{"formula": "RuLa3Si3", "sg": "C2/m, #12", "case": "(010) slab, top layer RuLa3Si3, then RuLa3Si3", "xc": "r2SCAN meta-GGA", "mean in-plane tensile surface stress [N/m]": 1.6}